Calculations on Sr6Pt2N (space group P21/c, #14) with DFT-r2SCAN yield a mean Bader basin volume (Sr) of 25.5 Å³, a mean Bader basin volume (Pt) of 54.6 Å³ and a mean Bader basin volume (N) of 21.0 Å³.
Calculations on Sr2Au3Sn4Bi (space group P-4m2, #115) with DFT-r2SCAN yield a mean Bader basin volume (Sr) of 21.6 Å³, a mean Bader basin volume (Au) of 30.1 Å³, a mean Bader basin volume (Sn) of 26.7 Å³ and a mean Bader basin volume (Bi) of 31.4 Å³.
Calculations on Sc2Pt2GaGe3 (space group Cm, #8) with DFT-r2SCAN yield a mean Bader basin volume (Sc) of 11.4 Å³, a mean Bader basin volume (Pt) of 23.1 Å³, a mean Bader basin volume (Ga) of 16.5 Å³ and a mean Bader basin volume (Ge) of 17.9 Å³.
With DFT-r2SCAN, we obtain for Hf2TaVGe2 (space group Immm) a mean Bader basin volume (Hf) of 15.3 Å³, a mean Bader basin volume (Ta) of 17.4 Å³, a mean Bader basin volume (V) of 11.9 Å³ and a mean Bader basin volume (Ge) of 21.8 Å³.
With r2SCAN+rVV10, we obtain for Ba8AuSb5 (space group I-4) a mean Bader basin volume (Ba) of 30.6 Å³, a mean Bader basin volume (Au) of 45.9 Å³ and a mean Bader basin volume (Sb) of 54.5 Å³.
With r2SCAN+rVV10, we obtain for Y3In3HfTe8 (space group R-3m, #166) a mean Bader basin volume (Y) of 16.5 Å³, a mean Bader basin volume (In) of 29.0 Å³, a mean Bader basin volume (Hf) of 15.5 Å³ and a mean Bader basin volume (Te) of 43.9 Å³.
Calculations on FeCo14Zn (space group Amm2, #38) with DFT-r2SCAN yield a mean Bader basin volume (Fe) of 10.8 Å³, a mean Bader basin volume (Co) of 11.0 Å³ and a mean Bader basin volume (Zn) of 11.1 Å³.
Calculations on CsTiVF6 (space group Imma, #74) with r2SCAN+U yield a mean Bader basin volume (Cs) of 39.0 Å³, a mean Bader basin volume (Ti) of 8.1 Å³, a mean Bader basin volume (V) of 10.2 Å³ and a mean Bader basin volume (F) of 15.2 Å³.